Simulation summary

Cu1 Pt1 Ta1 Zn1 in F-43m by PET-OMAD-S (machine-learned potential) -> softest optical mode frequency at q = 0 (negative if unstable) 104.8 1/cm
Heusler MnCo₂Sn, (001) biaxial strain, ε = -3% by DFT-r2SCAN -> softest optical mode frequency at q = 0 (negative if unstable) 197.7 1/cm